Calculated properties

We ran r2SCAN on Ta2PdPt (Cmmm) and found that its density of states at the Fermi level with spin-orbit coupling is 0.63 per eV per atom.
When CdMg2S2Se (Cm, No. 8) is calculated with PBEsol, the hole conductivity effective mass (directional harmonic mean) is 0.414 m_0, the modulus of rigidity (Hill average) is 16.36 GPa, the isotropic Young's modulus in the Voigt–Reuss–Hill (VRH) scheme is 44.64 GPa, the VRH Poisson's ratio is 0.365, the aggregate compressional wave velocity VP is 4.717 km s⁻¹ and the polycrystalline transverse sound velocity is 2.177 km s⁻¹.
When Pd2HfF8 (C2/m) is calculated with r2SCAN, the electron effective mass along c is 3.2 m_0 and the electron effective mass along b is 12 m_0.
We ran r2SCAN on Sc3Zn2Si3 (Cmcm, No. 63) and found that its volume per atom is 16.9 Å³ per atom.
When MgMnV(PO4)2F2 (P-1, No. 2) (for T = 600 K) is calculated with r2SCAN+U, the lattice contribution to the thermal conductivity along a within one grain of size 100 nm is 2.4 W/m-K, the κL ∥ b (within one 100 nm grain) is 3.6 W/m-K and the c-axis lattice thermal conductivity of a single 100 nm grain is 2.8 W/m-K.
When CdAsP (C2, No. 5) is calculated with r2SCAN+rVV10, the bulk modulus B0 is 51 GPa.
When the point defect Va_{Te}^{×} in Te2O5 (P2_1, No. 4) (Wyckoff position 2a at (0.14, 0, 0.38), Te-rich limit) is calculated with r2SCAN, the change in net magnetic moment is 0.0 Bohr magnetons.
When SrIn2Se2S2 (Cccm) is calculated with r2SCAN+rVV10, the magnitude of the In quadrupole coupling constant is 170 MHz, the position of the highest-frequency peak in the indium NQR spectrum is 27.8 MHz, the principal component of the electric field gradient at the selenium site is -21.6 ×10²¹ V/m², the EFG asymmetry parameter η at the Se site is 0.35, the principal component of the electric field gradient at the sulfur site is -9.24 ×10²¹ V/m² and the EFG asymmetry parameter η at the S site is 0.64.